Computed values

Calculations on Cl<sub>3</sub>O<sub>12</sub>Y (P6<sub>3</sub>/m) with r²SCAN yield a constant-volume specific heat capacity at 298 K of 0.654 J g⁻¹ K⁻¹.
With r2SCAN+rVV10, we obtain for Ca4SnS5 (I4/mmm) an average volume per atom of 23.2 Å³/atom.
Calculations on Bi<sub>3</sub>O<sub>14</sub>Sb<sub>5</sub> (P1) with HSE06 yield a median of the energy distribution of optical transitions of 7.296 eV.
Calculations on CaFe2In9 (P6/mmm) with r²SCAN yield a max. atomic-sphere spin moment m<sub>s</sub> of 2.33 μ_B.
Calculations on La on Ba's site in Ba2SrWO6 (C2/m) with HSE06 (remark: further charges may be stable) yield a (1+/0) donor level above the valence band of 3.98 eV and a (1+/0) donor level below the conduction band of 0.32 eV.
Calculations on AuBi<sub>2</sub>CuSr<sub>4</sub> (P4/mmm) with optB88-vdW yield an elastic stiffness constant C<sub>44</sub> of 16.30 GPa, a polycrystalline Poisson's ratio ν (Hill average) of 0.257, a longitudinal sound velocity v<sub>l</sub> (polycrystalline) of 3.087 km/s, an aggregate shear-wave velocity V<sub>S</sub> of 1.766 km/s and a Debye temperature (elastic) of 185.1 K.
Calculations on CaGa<sub>2</sub>Te<sub>4</sub> (I-4) with r2SCAN + spin-orbit coupling yield a valence-band spin splitting Δ<sub>v</sub> of 220 meV, a valence-band spin-splitting strength α<sub>v</sub> of 0.45 eV Å, a spin-orbit-induced spin splitting in the conduction band of 4 meV and a spin-splitting parameter α of the conduction band of 0.14 eV Å.
Calculations on Ba2PuO5(OH) (P1) with r²SCAN yield a heat of formation of -2.59 eV per atom.